First-principles data

C18H15N3O (P21, #4); r2SCAN+rVV10; ⟨V_Bader⟩(C): 10.8 Å^3; ⟨V_Bader⟩(H): 6.3 Å^3; ⟨V_Bader⟩(O): 14.6 Å^3; ⟨V_Bader⟩(N): 13.1 Å^3
La5Ga2Sn5 (C2/m); r2SCAN; ⟨V_Bader⟩(La): 25.6 Å^3; ⟨V_Bader⟩(Ga): 23.6 Å^3; ⟨V_Bader⟩(Sn): 35.9 Å^3
Nb4Ti2Ge3C3 (C2/c, #15); r2SCAN; ⟨V_Bader⟩(Ti): 9.2 Å^3; ⟨V_Bader⟩(Nb): 13.1 Å^3; ⟨V_Bader⟩(Ge): 20.3 Å^3; ⟨V_Bader⟩(C): 12.0 Å^3
Zn3Pr2Ge6 (Cmcm, #63); r2SCAN; ⟨V_Bader⟩(Pr): 20.8 Å^3; ⟨V_Bader⟩(Zn): 15.3 Å^3; ⟨V_Bader⟩(Ge): 22.0 Å^3
BeCsBr3 (C2/m, #12); r2SCAN+rVV10; ⟨V_Bader⟩(Cs): 37.9 Å^3; ⟨V_Bader⟩(Be): 2.1 Å^3; ⟨V_Bader⟩(Br): 39.6 Å^3
SnCuLaSe3 (P21/m, #11); r2SCAN+rVV10; ⟨V_Bader⟩(La): 21.9 Å^3; ⟨V_Bader⟩(Cu): 13.6 Å^3; ⟨V_Bader⟩(Sn): 23.5 Å^3; ⟨V_Bader⟩(Se): 31.4 Å^3
Ir2RhNpB2 (Cmmm, #65); r2SCAN; ⟨V_Bader⟩(Np): 18.2 Å^3; ⟨V_Bader⟩(Rh): 14.8 Å^3; ⟨V_Bader⟩(Ir): 16.7 Å^3; ⟨V_Bader⟩(B): 7.1 Å^3
Co2P2O7 (C2/c, #15); r2SCAN+U; ⟨V_Bader⟩(Co): 10.3 Å^3; ⟨V_Bader⟩(P): 2.7 Å^3; ⟨V_Bader⟩(O): 14.0 Å^3
AgF (P63/mmc, #194); r2SCAN; ⟨V_Bader⟩(Ag): 16.9 Å^3; ⟨V_Bader⟩(F): 11.5 Å^3
ErNiGa (Pnma); r2SCAN; ⟨V_Bader⟩(Er): 15.7 Å^3; ⟨V_Bader⟩(Ni): 17.7 Å^3; ⟨V_Bader⟩(Ga): 18.2 Å^3
SnGa5In6 (C2/m, #12); r2SCAN; ⟨V_Bader⟩(In): 24.3 Å^3; ⟨V_Bader⟩(Ga): 21.4 Å^3; ⟨V_Bader⟩(Sn): 29.0 Å^3
Ru (R-3m, #166); r2SCAN; ⟨V_Bader⟩(Ru): 13.5 Å^3
CaAl4S7 (Pmn21); r2SCAN; ⟨V_Bader⟩(Ca): 16.1 Å^3; ⟨V_Bader⟩(Al): 5.2 Å^3; ⟨V_Bader⟩(S): 34.8 Å^3
CoGd5Sb2 (Pnma, #62); r2SCAN+rVV10; ⟨V_Bader⟩(Gd): 21.8 Å^3; ⟨V_Bader⟩(Co): 28.7 Å^3; ⟨V_Bader⟩(Sb): 38.9 Å^3
PbCsF3 (R3c, #161); r2SCAN; ⟨V_Bader⟩(Cs): 36.4 Å^3; ⟨V_Bader⟩(Pb): 22.1 Å^3; ⟨V_Bader⟩(F): 17.3 Å^3
Ga3Ir4NbY2 (P-4m2, #115); r2SCAN; ⟨V_Bader⟩(Y): 15.3 Å^3; ⟨V_Bader⟩(Nb): 15.0 Å^3; ⟨V_Bader⟩(Ir): 24.4 Å^3; ⟨V_Bader⟩(Ga): 13.7 Å^3
SnPt2BaSb (P21/m, #11); r2SCAN; ⟨V_Bader⟩(Ba): 25.2 Å^3; ⟨V_Bader⟩(Pt): 26.0 Å^3; ⟨V_Bader⟩(Sn): 21.5 Å^3; ⟨V_Bader⟩(Sb): 23.2 Å^3
CH5NaO6P2 (P21/c, #14); r2SCAN+rVV10; ⟨V_Bader⟩(Na): 8.1 Å^3; ⟨V_Bader⟩(H): 3.1 Å^3; ⟨V_Bader⟩(C): 12.9 Å^3; ⟨V_Bader⟩(P): 3.4 Å^3; ⟨V_Bader⟩(O): 17.3 Å^3
Sc13Hf3 (Amm2); r2SCAN; ⟨V_Bader⟩(Sc): 19.2 Å^3; ⟨V_Bader⟩(Hf): 44.6 Å^3
Li2Mg3H8 (Cmce); r2SCAN; ⟨V_Bader⟩(Li): 4.0 Å^3; ⟨V_Bader⟩(Mg): 5.8 Å^3; ⟨V_Bader⟩(H): 14.0 Å^3
Cs3Y2PaS6 (C2/m); r2SCAN+rVV10; ⟨V_Bader⟩(Cs): 35.0 Å^3; ⟨V_Bader⟩(Y): 15.1 Å^3; ⟨V_Bader⟩(Pa): 21.0 Å^3; ⟨V_Bader⟩(S): 31.4 Å^3
CuMgLaSi2 (I-4m2, #119); r2SCAN; ⟨V_Bader⟩(La): 22.3 Å^3; ⟨V_Bader⟩(Mg): 5.8 Å^3; ⟨V_Bader⟩(Cu): 17.3 Å^3; ⟨V_Bader⟩(Si): 25.0 Å^3
Y2Cu2Sn (P4/mbm); r2SCAN; ⟨V_Bader⟩(Y): 16.1 Å^3; ⟨V_Bader⟩(Cu): 20.8 Å^3; ⟨V_Bader⟩(Sn): 31.1 Å^3
Sn2In2S3 (C2/c, #15); r2SCAN+rVV10; ⟨V_Bader⟩(In): 25.6 Å^3; ⟨V_Bader⟩(Sn): 22.6 Å^3; ⟨V_Bader⟩(S): 26.1 Å^3
AuCu4Pd7 (P-3m1, #164); r2SCAN; ⟨V_Bader⟩(Pd): 15.4 Å^3; ⟨V_Bader⟩(Cu): 11.3 Å^3; ⟨V_Bader⟩(Au): 17.0 Å^3
Ni4MgNdH4 (Pmn21, #31); r2SCAN; ⟨V_Bader⟩(Nd): 17.8 Å^3; ⟨V_Bader⟩(Mg): 6.0 Å^3; ⟨V_Bader⟩(Ni): 14.1 Å^3; ⟨V_Bader⟩(H): 5.0 Å^3
Ni2VNb (P4/mmm, #123); r2SCAN; ⟨V_Bader⟩(Nb): 13.7 Å^3; ⟨V_Bader⟩(V): 10.4 Å^3; ⟨V_Bader⟩(Ni): 13.5 Å^3
MgCO3 (Pnma, #62); r2SCAN; ⟨V_Bader⟩(Mg): 4.8 Å^3; ⟨V_Bader⟩(C): 2.7 Å^3; ⟨V_Bader⟩(O): 13.5 Å^3
GaInTi4C2 (P-6m2, #187); r2SCAN; ⟨V_Bader⟩(Ti): 9.9 Å^3; ⟨V_Bader⟩(In): 25.5 Å^3; ⟨V_Bader⟩(Ga): 22.4 Å^3; ⟨V_Bader⟩(C): 13.4 Å^3
Ga2Pd2Mg (P4/mbm, #127); r2SCAN; ⟨V_Bader⟩(Mg): 6.6 Å^3; ⟨V_Bader⟩(Pd): 20.9 Å^3; ⟨V_Bader⟩(Ga): 15.4 Å^3
Na3CrSiO7C (P21/m, #11); r2SCAN+U; ⟨V_Bader⟩(Na): 8.4 Å^3; ⟨V_Bader⟩(Cr): 8.1 Å^3; ⟨V_Bader⟩(Si): 2.8 Å^3; ⟨V_Bader⟩(C): 3.5 Å^3; ⟨V_Bader⟩(O): 15.6 Å^3
Mo2ZnBa3O9 (C2, #5); r2SCAN+U; ⟨V_Bader⟩(Ba): 21.2 Å^3; ⟨V_Bader⟩(Zn): 8.7 Å^3; ⟨V_Bader⟩(Mo): 9.3 Å^3; ⟨V_Bader⟩(O): 12.4 Å^3